Calculated properties

- V2TiCN2 (Cm): DFT-r2SCAN density of states within about 0.2 eV of the Fermi energy 0.646 states/eV per atom
- rock-salt CoO (Fm-3m), -0.8% biaxial strain in the (110) plane: LAK (remark: not the ground state) density of states within about 0.2 eV of the Fermi energy 1.707 states/eV per atom, avg. Fermi velocity vF 0.922 10⁵ m/s, degree of spin polarisation around EF -99.98 %, maximum local spin moment 2.702 Bohr magnetons; vs measured: unstrained CoO (rock salt, Fm-3m): ordered moment 3.8 μB (for Co)
- HgTa3 (Pm-3n): DFT (LDA) (remark: doubtful) density of states within about 0.2 eV of the Fermi energy 1.518 states/eV per atom
- TaZrSi (Fmmm): DFT-r2SCAN density of states within about 0.2 eV of the Fermi energy 0.512 states/eV per atom, direction-averaged Drude plasma frequency 4.017 eV, direction-averaged ρλ 14.75 10⁻¹⁶ Ω m²